VRbS2 [No. 166] by DFT-HSE06 (remark: another spin order may be lower) → magnetic moment 2.0 μB per formula unit
MnZrBa2O6 [No. 123] by PW91 (remark: not the ground state) → magnetic moment 3.0 μB per formula unit
Mn3FeSi4 [R3] by DFT-r2SCAN → magnetic moment 7.23 μB per formula unit
Sr2BaCl6 [No. 164] by DFT-r2SCAN → magnetic moment 0.00 μB per formula unit
InPbCl3 [No. 161] by DFT-r2SCAN → magnetic moment 0.00 μB per formula unit
KSn3OsF3 [Pm-3m] by r2SCAN+rVV10 → magnetic moment 0.00 μB per formula unit
Ru3Si [No. 225] by DFT-r2SCAN → magnetic moment 2.88 μB per formula unit
Pd6AuCr [No. 123] by DFT (LDA) (remark: not the ground state) → magnetic moment 2.30 μB per formula unit
VNbCe2O8 [No. 82] by HSE03 (remark: another spin order may be lower) → magnetic moment 2.00 μB per formula unit
TcOsBiO6 [No. 149] by DFT-r2SCAN → magnetic moment 0.00 μB per formula unit
Ni3In [Pm-3m] by DFT-r2SCAN → magnetic moment 0.9 μB per formula unit
HfFeSn [Pnma] by DFT-PBE → magnetic moment 0.00 μB per formula unit